* BaTi4O9 (barium tetratitanate) (Pmmn), substitutional manganese on the titanium site (Mn_Ti), reduced coordinates (0.25, 0.63, 0.25), position 4e: DFT-HSE06 (remark: further charges may be stable) (0/+) CTL above the VBM 0.83 eV, (0/+) CTL below the CBM 3.62 eV, (-/0) CTL above the VBM 2.37 eV, (-/0) CTL below the CBM 2.07 eV, (2-/-) CTL above the VBM 3.17 eV, (2-/-) CTL below the CBM 1.27 eV
* L12 FePt3: PBEsol+DMFT (remark: not the ground state) largest long-lived d-shell local moment in the paramagnetic state 2.926 μB, max. d-shell μ_inst 3.062 μB
* wurtzite AlN (P63mc), Sc on Al's site next to Ti on Al's site: DFT-r2SCAN minimum energy found with respect to the nearest pair for charge +1 and defect–defect distance 4.37 Å 0.07 eV
* PtAu2F8 (P-1), for T = 300 K: r²SCAN+rVV10 median phonon group velocity (heat-carrying modes, minimum-κ direction) 1.1 km/s, median lifetime of heat-carrying phonons along the direction of lowest thermal conductivity 8.3 ps
* γ-yttrium disilicate, yttrium self-interstitial (Y_i), at the allowed chemical potentials that minimize its formation energy: r²SCAN with HSE06 band edges (remark: further charges may be stable) formation energy E_f of the defect with charge +3 for a Fermi level at the top of the valence band -7.97 eV, formation energy E_f of the defect with charge +2 for a Fermi level at the top of the valence band -3.95 eV, formation energy E_f of the defect with charge +1 for a Fermi level at the top of the valence band 1.11 eV, formation energy E_f of the defect with charge 0 for a Fermi level at the top of the valence band 6.93 eV
* TlAgZrCl6 (P-31c): r²SCAN+rVV10 electron eff. mass (ab plane) 1.9 m_0, effective mass of electrons along the crystallographic c axis 1.8 m_0
* single-layer BiOBr contacted by TaN(100): r²SCAN+rVV10 with HSE06 band edges (remark: this method failed a lab check: a barrier's change between two contacts, against spectra) p-type SBH 3.896 eV
* Ca2Au15Sn2 (R-3m): DFT-r2SCAN CIELAB lightness L* 82, CIE a* 4, color parameter b* 6, C* 7
* NbNi2Ag (P4/mmm): DFT-PBEsol lowest ω_opt(Γ) (< 0 if imaginary) 114.3 cm⁻¹
* WTe2(001) (Pmn21) on Sr2Sn(101) (Pnma): r²SCAN+rVV10 with HSE06 band edges (remark: this method failed a lab check: a barrier's change between two metals on one substrate) n-type SBH 0.31 eV, p-type SBH 0.22 eV
* Ba2MgS2Br2 (I4/mmm), (100)-plane biaxial strain: -1%: DFT-PBEsol energy relative to the unstrained structure 1.506 meV per atom, average in-plane stress (tensile positive) -0.871 GPa
* Na2CuAs (Cmcm), [001] axis strained uniaxially by -2%: SevenNet-l3i5 (machine-learned potential) lowest ω_opt(Γ) (< 0 if imaginary) 82.86 cm⁻¹
* TlHCO2 (thallium formate) (Pnna), interstitial copper atom (Cu_i): DFT-HSE06 (remark: further charges may be stable) (+/2+) CTL above the VBM 0.46 eV, (+/2+) CTL below the CBM 3.95 eV, (-/+) CTL above the VBM 3.31 eV, (-/+) CTL below the CBM 1.10 eV
* Ba2P2Se6 (barium hexaselenohypodiphosphate) (P21/c), vacant barium site (Va_Ba), at the allowed chemical potentials that minimize its formation energy: r²SCAN+rVV10 with HSE06 band edges defect formation energy E^f for a mid-gap Fermi level 0.31 eV
* HfTiO4 (P21/m): DFT-HSE06 computed smallest valence-to-conduction band gap at the same k-point 4.489 eV
* SbF3 (antimony trifluoride) (P212121): r²SCAN shifted to the HSE06 gap absorption threshold for vertical transitions at α = 1 μm⁻¹ 6.26 eV, computed energy difference ΔE (absorption onset minus band gap) 0.20 eV, absorption threshold for vertical transitions at α = 10 μm⁻¹ 6.37 eV, α at 589 nm (direct transitions only) 0.00 per μm, theoretical maximum power conversion efficiency of a 0.5 μm thick solar cell from direct absorption 0.0 %
* CsNaCdTe2 (I-4m2): DFT-PBEsol (remark: doubtful) relative permittivity ε_r (electronic contribution, averaged over directions) 6.296, n_∞ (orientational average) 2.509
* SrPdAsO6 (P312): DFT-r2SCAN real part of the dielectric function at 633 nm 4.5, optical dielectric constant (imaginary part, 633 nm) 0.56
* Ni3VO4(AsO4) (C2/m): r²SCAN+U bulk-to-shear modulus ratio 2.00, v_l 6.87 km/s, transverse speed of sound 3.76 km/s, Debye-averaged speed of sound 4.19 km/s, Debye temperature (Θ_D) 568 K, minimum lattice contribution to the thermal conductivity 1.7 W/(m K)
* melt-quenched amorphous Ge0.26Si0.07Te0.67: r²SCAN+rVV10 (remark: a learned potential made the glass; this method failed its lab check; its conductivities tend to be low) Allen-Feldman thermal conductivity at 600 K 0.130 W/(m K)
* β-silicon nitride, complex formed by substitutional germanium on the silicon site and substitutional germanium on the silicon site (Ge_Si–Ge_Si): DFT-HSE06 (2-/0) CTL above the VBM 4.66 eV, (2-/0) CTL below the CBM 1.11 eV
* 33R-silicon carbide (R3m), +3% (0001) biaxial strain, out-of-plane dimension fixed: GFN1-xTB (tight binding) computed energy gap 2.21 eV [measured: unstrained SiC (33R, R3m): band gap 3.0 eV]
* ZnCd5Se3S3 (Pm): DFT-r2SCAN electron effective mass 0.13 m_0
* SrIBr2 (C2/m): r²SCAN+rVV10 shifted to the HSE06 gap computed energy difference ΔE (absorption onset minus band gap) 0.42 eV, absorption threshold for vertical transitions at α = 10 μm⁻¹ 3.41 eV, α at 589 nm (direct transitions only) 0.00 per μm, theoretical maximum power conversion efficiency of a 0.5 μm thick solar cell from direct absorption 2.9 %